| formula | symmetry | system | functional | remark | result |
|---|---|---|---|---|---|
| BaCa(CO3)2 | P321 | interstitial O, in the growth that favours it most | r²SCAN with HSE06 band edges | - | energy of formation for net charge +1 with the electron chemical potential at the VBM 2.24 eV; energy of formation for net charge 0 with the electron chemical potential at the VBM 2.77 eV; energy of formation for net charge -1 with the electron chemical potential at the VBM 5.17 eV; energy of formation for net charge -2 with the electron chemical potential at the VBM 8.56 eV |
| GaAl7N8 | Cm | N vacancy, site 4b at 0.15 0.25 0.17, in the growth that favours it most | r²SCAN with HSE06 band edges | - | energy of formation for net charge -3 with the electron chemical potential at the VBM 19.97 eV |
| rutile hafnium oxide | - | S(O), in the growth that favours it most | r²SCAN with HSE06 band edges | further charges may be stable | energy of formation for net charge +4 with the electron chemical potential at the VBM -3.60 eV; energy of formation for net charge +3 with the electron chemical potential at the VBM -1.69 eV; energy of formation for net charge +2 with the electron chemical potential at the VBM -0.81 eV; energy of formation for net charge +1 with the electron chemical potential at the VBM 0.63 eV; energy of formation for net charge 0 with the electron chemical potential at the VBM 2.00 eV |
| zinc tetraphosphide | P41212, No. 92 | N(P), site 8b at 0.01 0.9 0.13, in the growth that favours it most | r²SCAN with HSE06 band edges | further charges may be stable | energy of formation for net charge 0 with the electron chemical potential at the VBM 1.31 eV; energy of formation for net charge -2 with the electron chemical potential at the VBM 4.41 eV |
| ordered Mg0.4Cd0.6Se | I-4m2, No. 119 | V(Mg), in the growth that favours it most | r²SCAN+rVV10 with HSE06 band edges | - | energy of formation for net charge -2 with the electron chemical potential at the VBM 4.25 eV |
| CaMgAsO4F | C2/c, No. 15 | V(F), in the growth that favours it most | r²SCAN with HSE06 band edges | - | energy of formation for net charge +1 with the electron chemical potential at the VBM -2.47 eV; energy of formation for net charge -1 with the electron chemical potential at the VBM 5.76 eV |
| SnHgCu2Te2Se2 | C2, No. 5 | Mg(Cu), in the growth that favours it most | r²SCAN+rVV10 with HSE06 band edges | - | energy of formation for net charge +1 with the electron chemical potential at the VBM 0.34 eV; energy of formation for net charge 0 with the electron chemical potential at the VBM 0.71 eV |
| Ag2In2SeS3 | C2 | Se vacancy, in the growth that favours it most | r²SCAN+rVV10 with HSE06 band edges | further charges may be stable | energy of formation for net charge +2 with the electron chemical potential at the VBM 1.23 eV; energy of formation for net charge 0 with the electron chemical potential at the VBM 1.75 eV; energy of formation for net charge -1 with the electron chemical potential at the VBM 3.03 eV; energy of formation for net charge -2 with the electron chemical potential at the VBM 4.76 eV |
| sillimanite (Al2SiO5) | Pnma | Cl on O's site, site 4c at 0.0 0.25 0.52, in the growth that favours it most | r²SCAN with HSE06 band edges | - | energy of formation for net charge +1 with the electron chemical potential at the VBM -3.05 eV; energy of formation for net charge -1 with the electron chemical potential at the VBM 7.79 eV |
| BaSr2F6 | I4/mmm | interstitial F, in the growth that favours it most | r²SCAN with HSE06 band edges | - | energy of formation for net charge -1 with the electron chemical potential at the VBM 2.89 eV |
| RbGe3As3 | Pnma, No. 62 | P(As), site 4c at 0.12 0.25 0.42, in the growth that favours it most | r²SCAN+rVV10 with HSE06 band edges | - | energy of formation for net charge 0 with the electron chemical potential at the VBM 0.04 eV |